Computed values

An O self-interstitial in monoclinic SrNb2O6 was studied in r²SCAN with HSE06 band edges, where its (3+/2+) level relative to the valence band maximum equals 0.89 eV, its (3+/2+) level's depth below the conduction band minimum equals 3.64 eV, its (0/2−) level relative to the valence band maximum equals 2.59 eV and its (0/2−) level's depth below the conduction band minimum equals 1.94 eV.
Ca4BiPO [I4mm, No. 107] (for T = 300 K) was studied in r2SCAN, where its phonon thermal conductivity along the a axis equals 2.7 W/(m K), its phonon thermal conductivity along b equals 2.7 W/(m K) and its κ_lat (c axis) equals 2.2 W/(m K).
Within HSE12, CaAu2In2 [I4/mmm, No. 139] is found to have a calculated E_g of 0.00 eV.
Within HSE06 with spin–orbit coupling, Ag2SiSe3 [Cmc21, No. 36] is found to have an intrinsic S at T = 900 K (DOS scattering model) of -818 μV/K.
Within r2SCAN, MgAg2GeS4 [I-4, No. 82] is found to have a crystal density of 4.104 g/cm³, an avg. NN distance r_NN of 2.338 Å, a cell parameter a of 5.747 Å, a cell parameter along the c axis of 10.80 Å and an average nearest-neighbor distance at the 4-coordinate Ge site of 2.229 Å.
TlPbRhF6 [P-31c] was studied in r2SCAN, where its V/N equals 18.9 Å³ per atom.
Within r²SCAN with HSE06 band edges, N on O's site in Bi2Mo3O12 [P21/c] (site 4e at 0.38 0.21 0.43) (remark: further charges may be stable) is found to have an E_ZPL (electron capture, initial charge 0) of 2.47 eV, a relaxation energy for electron capture in charge state 0 of 1.07 eV, an avg. phonon energy (e⁻ capture at q = 0) of 54 meV, a lower limit of the Huang-Rhys parameter for electron capture at q = 0 of 20.1, a classical CC-diagram barrier to nonradiative electron trapping by a defect of charge 0 of 0.45 eV and a free-to-bound emission peak (radiative electron capture, initial q = 0) of 1.40 eV.
Within r²SCAN+rVV10 shifted to the HSE06 gap, Sc2BrCl2 [C2/m] is found to have a calculated absorption onset energy minus bandgap of 0.10 eV, an absorption threshold for vertical transitions at α = 10 μm⁻¹ of 1.46 eV, an α at 589 nm (direct transitions only) of 30 per μm and a theoretical maximum power conversion efficiency of a 0.5 μm thick solar cell from direct absorption of 29.4 %.
Within r2SCAN, Nb6WIr [Amm2, No. 38] is found to have a total DOS at the Fermi energy calculated with SOC of 0.52 per eV per atom and an atomisation energy per atom including spin-orbit effects of 6.74 eV/atom.
Within r²SCAN+rVV10 with HSE06 band edges, tetragonal Ba2SnO4(001) covered by tetragonal InGaAs2(001) [zincblende (100)] is found to have a valence band step from Ba2SnO4 to InGaAs2 of 2.94 eV and a conduction band step from Ba2SnO4 to InGaAs2 of -0.927 eV.
Within r²SCAN+rVV10 with HSE06 band edges, Mg on Bi's site in Bi2S6O21 [P-1] (site 2i at 0.34 0.41 0.72) (remark: further charges may be stable) is found to have a number of unpaired electrons in the 0 charge state of 1 and a number of unpaired electrons in the -1 charge state of 0.00.
Within PET-OMat-S (machine-learned potential), Sr2Pt3AuSn4 [P-4m2, No. 115] is found to have a ΔH_f of -0.73 eV/atom.
Within LDA, Au2MoO4 [Fd-3m, No. 227] is found to have an electron effective mass of 1.36 m0.
Within r²SCAN+U, clinopyroxene CaCoSi2O6 is found to have a shear modulus G of 64 GPa and a Young modulus of 163 GPa.
Within r2SCAN, Zr2In [C2/m, No. 12] is found to have an ε″ (interband, 0.5 eV) of 51, an ε″ (interband, 0.75 eV) of 43, an ε″ (interband, 1 eV) of 34, an ε″ (interband, 1.25 eV) of 28, an ε″ (interband, 1.5 eV) of 27 and an ε″ (interband, 2 eV) of 24.
a TiTe2 contact to 1L SnSe was studied in r²SCAN+rVV10, where its unrelaxed separation energy per unit area equals 0.346 J/m², its vertical separation d_z at the interface equals 3.367 Å, its contact work function equals 5.026 eV and its vacuum level with the sheet relative to that without it equals -0.318 eV.
RbRhUS3 [Cmcm, No. 63] was studied in r2SCAN, where its principal component of the electric field gradient at the rubidium site equals 4.37 ×10²¹ V/m², its Rb-site field-gradient asymmetry parameter equals 0.30, its magnitude of C_Q(Rb) equals 14.1 MHz, its highest nuclear quadrupole resonance frequency of rubidium equals 7.15 MHz, its principal component of the electric field gradient at the rhodium site equals -11.5 ×10²¹ V/m² and its Rh-site field-gradient asymmetry parameter equals 0.94.
Within r²SCAN+rVV10 with HSE06 band edges, α-Mg3Sb2(10-11) covered by rhombohedral Al2O3(0001) is found to have a valence band step from Mg3Sb2 to Al2O3 of -2.89 eV and a conduction band step from Mg3Sb2 to Al2O3 of 4.78 eV.
CaNiH3 [Pm-3m] was studied in r2SCAN (remark: metallic, and in good metals electrons carry most of the heat), where its κ_e at 300 K (Wiedemann–Franz, PBEsol) equals 280 W/(m K), its B/G equals 1.67, its speed of longitudinal sound waves equals 6.78 km/s, its transverse sound velocity equals 3.92 km/s, its average elastic wave velocity v_m equals 4.35 km/s, its Debye temperature equals 632 K and its minimum lattice thermal conductivity equals 1.9 W/(m K).
Within HSE06, Ca2Bi10O17 [Cm, No. 8] is found to have a calculated E_g of 2.14 eV.
V4C2PS [P-6m2, No. 187] was studied in SevenNet-l3i5 (machine-learned potential) (remark: without LO-TO splitting), where its highest Γ-point phonon frequency equals 636 cm⁻¹.
Within r²SCAN+rVV10 shifted to the HSE06 gap, Ba2SnTe3 [C2/c, No. 15] is found to have a n_∞ of 2.79, a high-frequency dielectric constant of 7.80, a RI at 589 nm of 3.31, a birefringence Δn at long wavelengths of 0.079, an optical anisotropy Δn (589 nm) of 0.228 and an absorption threshold for vertical transitions at α = 1 μm⁻¹ of 2.32 eV.
Within r2SCAN, Ru2ZrSn [P4/mmm, No. 123] is found to have a shear modulus G of 100 GPa, a Young modulus of 258 GPa, a ν of 0.29, a crystal density of 10.3 g/cm³, a B of 204 GPa and a universal anisotropy factor A_U of 0.11.
Within r²SCAN+rVV10, La5Sn3O [P63/mcm] is found to have a V/N of 28.9 Å³ per atom.